Computed values

rVV10 predicts that Re$_{3}$S$_{4}$Te$_{4}$W (P3m1) has a unit cell volume (12 atoms) of 262.9 Å³. r²SCAN gives Pt$_{5}$Ru$_{4}$Sb (Cmmm) a volume of the unit cell (20 atoms) of 302.8 Å³.